{"compound": "ordered Mg₀.₅Hg₀.₅Te", "space_group": "Pmn2₁, No. 31", "method": "r2SCAN and r2SCAN+rVV10", "remark": "signs depend on the cell's orientation", "electronic EO coefficient r13^el [pm/V]": 6.78, "electronic EO coefficient r51^el [pm/V]": 7.42, "electronic EO coefficient r23^el [pm/V]": -5.89, "electronic EO coefficient r42^el [pm/V]": -5.85, "electronic EO coefficient r33^el [pm/V]": 0.20}
{"compound": "V₂IrSi₂", "space_group": "P4/mbm, No. 127", "method": "DFT (r2SCAN)", "bare intraband plasma frequency ħω_p [eV]": 1.91, "smallest eigenvalue of the unscreened plasma frequency tensor [eV]": 1.65, "lowest volume plasmon energy E_p [eV]": 21.21, "fraction of incident sunlight absorbed by an opaque specimen [%]": 49, "light transmittance τ_v of a 10 nm layer [%]": 20, "width of the hyperbolic region [eV]": 0.00}
{"compound": "SrZnSb₂", "space_group": "Pnma, No. 62", "method": "DFT (r2SCAN)", "magnetic moment per atom [μB/atom]": 0.00}
{"compound": "WTeO₆", "space_group": "R3̄, No. 148", "method": "GW (G₀W₀@PBE)", "threshold energy for strong absorption (10 per micrometer) [eV]": 4.132, "R(589 nm) [%]": 15.80, "index of refraction n for 589 nm light": 2.319, "optical extinction coefficient at a wavelength of 589 nm": 0.000, "index of refraction n for 193 nm light": 1.617, "optical extinction coefficient at a wavelength of 193 nm": 1.168}
{"compound": "InAl3P3Sb", "space_group": "R3m", "system": "(11-20) surface, 4.1 Å film", "method": "optPBE-vdW", "valence band maximum below the vacuum level [eV]": 5.77}
{"compound": "K₂CeSnTe₄", "space_group": "P2/m, No. 10", "method": "r2SCAN+rVV10", "N(E_F) including spin-orbit coupling [per eV per atom]": 0.60}
{"compound": "ZnSO4", "space_group": "Pnma", "system": "Al on Zn's site, in the growth that favours it most", "method": "r2SCAN with HSE06 band edges", "remark": "further charges may be stable; By its imaginary polar vibration the perfect crystal would distort at 0 K, and these numbers are for the undistorted form", "formation energy with the Fermi level at midgap [eV]": 0.72}
{"compound": "Sr8Ca2Ag", "space_group": "Immm", "method": "DFT (r2SCAN)", "shortest Sr–Ag bond length [Å]": 3.16, "shortest Sr–Ca bond length [Å]": 4.05}
{"compound": "SrZrBi₃", "space_group": "Pbcm, No. 57", "method": "r2SCAN+rVV10", "shortest Zr–Bi bond length [Å]": 2.99, "Bi–Bi nearest-neighbor distance [Å]": 3.28, "shortest Sr–Bi bond length [Å]": 3.48}
{"compound": "CoPd₃", "space_group": "Cmmm, No. 65", "method": "DFT-PBEsol", "ρ_calc [g/cc]": 11.44, "mean distance to the closest neighbouring atom [Å]": 2.683, "lattice constant a [Å]": 5.365, "lattice constant b [Å]": 7.576, "cell length c [Å]": 2.701, "average distance from the Pd site to its 12 nearest neighbors [Å]": 2.687}
{"compound": "Ca₇LaNi₄Co₄N₈", "space_group": "Pmm2, No. 25", "method": "DFT (r2SCAN)", "ρ_calc [g/cc]": 4.60, "formation energy ΔE_cp relative to the most competing phases [meV/atom]": 16, "cohesive energy (E_coh) [eV per atom]": 4.69, "Fermi-level density of states [per eV per atom]": 0.15}
{"compound": "Zr₃Pd₂PtAl₃", "space_group": "P6̄2m, No. 189", "method": "DFT (r2SCAN)", "formation energy [eV per atom]": -0.90}